Within r2SCAN, Zn3Ta2O8 [C2/c] is found to have an rms vibrational amplitude of O in the a direction at 298 K of 0.086 Å, an rms vibrational amplitude of O in the b direction at 298 K of 0.088 Å and a root-mean-square displacement of oxygen along the c axis at 298 K of 0.089 Å.
Within r2SCAN shifted to the HSE06 gap, scheelite-type sodium bismuth tungstate [I-4, #82] is found to have a direct absorption onset at α = 1 μm⁻¹ of 4.74 eV, a calculated E_onset − Eg of 0.52 eV, a direct absorption onset at α = 10 μm⁻¹ of 4.74 eV, an α_direct at λ = 589 nm of 0.00 per μm and an ideal solar cell efficiency for a 0.5 μm thick absorber with direct absorption only of 0.0 %.
Within r2SCAN+rVV10, ordered Mg₀.₂Cd₀.₈Se(121) [I-4, #82] is found to have a γ_surf of 0.66 J m⁻².
Within r2SCAN, Ag₃Au₂Mg [Cmmm, #65] is found to have an Ag 4d PDOS per atom integrated over occupied states of 9.9, a band center ε_4d − EF of occupied Ag states of -4.94 eV, an Au 5d PDOS per atom integrated over occupied states of 9.8 and a band center ε_5d − EF of occupied Au states of -4.55 eV.
Within r2SCAN+U, F₄MnPb [C2/c, #15] is found to have an enthalpy of formation of -2.75 eV/atom.
Within HSE06, a vacant Al site complexed with La replacing Al in α-aluminum oxide (remark: La_Al–v_Al(-3) may not be converged; La_Al–v_Al can rearrange into a lower defect) is found to have a metastable transition level ε(2-/3-) measured from the VBM of 2.33 eV and a metastable transition level ε(2-/3-) measured down from the CBM of 5.77 eV.
barium hexafluorophosphate [P-4m2, #115] was studied in r2SCAN+rVV10, where its electron DOS effective mass equals 0.64 m_e, its conduction band effective density of states Nc at 300 K equals 1.3e+19 per cm³, its energy of the next conduction band above the lowest one equals 0.82 eV, its hole effective mass mh* equals 13 m_e, its DOS effective mass m*_DOS (holes) equals 19 m_e and its valence band effective density of states Nv at 300 K equals 2e+21 per cm³.
F₁₂Fe₄Zn [C2/m, #12] was studied in r2SCAN+U, where its shear modulus of elasticity equals 38.5 GPa, its modulus of elasticity equals 97.0 GPa, its Poisson's ratio equals 0.26, its ρ equals 3.83 g/cm3, its K equals 65.3 GPa and its universal elastic anisotropy index equals 0.74.
Within AK13, BiF₈HgSb [Cm, #8] is found to have an average ε∞ of 2.778 and a directionally averaged long-wavelength refractive index of 1.667.
Within r2SCAN, IrSnTm(0001) [P-62m, #189] (Ir₂Sn₃ termination above Tm₃Ir) is found to have a work function Φ of 4.59 eV.
Tb on Hg's site in Ag4HgGe2S7 [Cc] (in the growth that favours it most) was studied in r2SCAN with HSE06 band edges, where its midgap formation energy equals 0.63 eV.
CaMn₄O₁₃Sr₆ [P2₁, #4] was studied in r2SCAN+U, where its splitting between the top valence band and the next same-spin band equals 0.06 eV.
Within r2SCAN+rVV10, La₂SiO₅ (100) with a Mo (110) overlayer (remark: this method failed a lab check: a work of adhesion's change between two substrates) is found to have an interfacial work of separation of 1.37 J m⁻², a Wad (capped at 2γ_metal) of 1.37 J m⁻² and a contact angle (CA) of 126 °.
GeNaSe₂ [P2/m, #10] was studied in r2SCAN+rVV10, where its E above hull equals 10 meV/atom, its cohesive energy (E_coh) equals 3.39 eV/atom and its ρ equals 4.06 g/cm3.
Within r2SCAN+rVV10 with HSE06 band edges, the cubic TiC (100)/orthorhombic SiSe₂ (010) interface (remark: this method failed a lab check: a barrier's change between two metals on one substrate) is found to have a barrier height ΦBn of 0.44 eV and a barrier height ΦBp of 2.22 eV.
Within r2SCAN, CaV on amorphous ZrO₂ (remark: a learned potential made the glass) is found to have a separated-electrode WF of 2.98 eV and a work of separation W_sep without relaxation of 3.32 J m⁻².
Ca2GeS4 [Pnma] (at 600 K) was studied in r2SCAN+rVV10, where its a-axis κph within one 100 nm crystallite equals 1.1 W/mK, its b-axis κph within one 100 nm crystallite equals 1.6 W/mK and its single-grain lattice thermal conductivity κl (c axis, 100 nm grain) equals 2.0 W/mK.
The Zr 3d core level of Fe₂In₅Zr₄ [P2/m, #10] (reference: zirconium, in space group 194) was studied in r2SCAN, where its XPS binding energy referenced to EF equals 178.97 eV, its binding energy shift ΔEB equals 0.17 eV, its core-level shift excluding final-state screening equals 0.12 eV and its final-state contribution to the core-level shift equals 0.06 eV.
Within r2SCAN, BIn [Immm, #71] is found to have an average volume per atom of 17.4 Å3/atom.
Co₃PdSb₁₂ [R-3, #148] was studied in r2SCAN, where its net spin moment equals 0.05 μB/atom.
AlLa₂Te₆Y [Cmc2₁, #36] (temperature: 900, bands: hse06, carriers: holes, doping: 19) was studied in r2SCAN's bands fitted to HSE06's (with spin-orbit coupling), where its Eg of the adopted band structure in HSE06 with spin-orbit interaction equals 1.50 eV.
Within r2SCAN, La2Ni3AlGe4 [P-4m2] is found to have a perceptual lightness L* of 73, an a* (CIELAB colour) of 1, a CIELAB b* of -1 and a CIELAB chroma C* of 1.
K₂SnCl₄·H₂O [Pnma, #62] was studied in HSE06, where its calculated band gap equals 4.29 eV.
Within PBEsol, Fe5CoGa2 [Pbam] is found to have a net spin moment of 1.63 μB/atom.
Within r2SCAN shifted to the HSE06 gap, CdF₈Tl₂ [C2/m, #12] is found to have a long-wavelength index of refraction of 1.63, a high-frequency dielectric constant ε∞ of 2.65, a refractive index at 589 nm of 1.65, a long-wavelength birefringence of 0.078, a Δn at 589 nm of 0.085 and an Abbe's number of 31.
Ni₃Y₄Zn [Pmm2, #25] was studied in r2SCAN, where its enthalpy of formation equals -0.36 eV/atom.
Within r2SCAN+SOC, F₁₂Ga₃Rb₂Tl [R-3m, #166] is found to have a spin splitting of the valence band of 0.00 meV, an α (VB spin splitting) of 0.00 eV Å, a spin splitting of the conduction band of 0.00 meV and a coefficient α of the linear-in-k spin splitting in the conduction band of 0.00 eV Å.
MoNb₁₁ [Cmmm, #65] was studied in BEEF-vdW, where its average DOS within approximately ±0.4 eV of the Fermi level equals 1.359 states/eV per atom.
Within r2SCAN, Cl replacing B in B₂La₃Rh₉Sb [P-3m1, #164] (1/4 substitution) is found to have a unit-cell parameter a of 5.831 Å, a unit cell dimension c of 9.264 Å, an average distance from the dopant site to its 6 nearest neighbors of 2.395 Å and a ΔV/V (per-atom volumes) of 3.637 %.
LaCOB [Cm, #8] was studied in r2SCAN+SOC, where its spin splitting of the valence band equals 0.00 meV and its spin splitting of the conduction band equals 0.00 meV.
Within r2SCAN, Sc6Rh5Zn [Immm] is found to have an average Bader charge of Sc of 1.56 e, an average Bader charge of Rh of -1.70 e and an average Bader charge of Zn of -0.85 e.
Within r2SCAN+rVV10, zero-dimensional perovskite Cs4PbBr6 [R-3c] is found to have an electron mass m* in the basal (ab) plane of 1.3 m_e and an electron m* (∥ c) of 1.3 m_e.